Computed values

PBEsol+DMFT predicts that TaVIr6 (space group No. 187) has an electronic specific-heat coefficient γ of 7.072 mJ/(mol K²).
DFT (r2SCAN) predicts that RhPtZn3Sn2 (space group No. 194) has an E_above_hull of 10 meV/atom, a cohesive energy (E_coh) of 3.57 eV atom⁻¹, a DOS at the Fermi level of 0.33 per eV per atom, an unenhanced Sommerfeld coefficient γ of 5.53 mJ/(mol K²), a D_calc of 9.77 g/cm^3 and a ΔEf with SOC of -0.416 eV atom⁻¹.
r²SCAN+rVV10 predicts that MoHS (space group No. 11) has an E_above_hull of 85 meV/atom, a cohesive energy (E_coh) of 4.22 eV atom⁻¹, a DOS at the Fermi level of 0.31 per eV per atom, an unenhanced Sommerfeld coefficient γ of 2.19 mJ/(mol K²) and a D_calc of 4.96 g/cm^3.
DFT (r2SCAN) predicts that Hf2NbGe2 (space group No. 127) has an E_above_hull of 0.0 meV/atom, a cohesive energy (E_coh) of 6.13 eV atom⁻¹, a DOS at the Fermi level of 0.36 per eV per atom, an unenhanced Sommerfeld coefficient γ of 4.30 mJ/(mol K²), a D_calc of 10.98 g/cm^3 and a ΔEf with SOC of -0.748 eV atom⁻¹.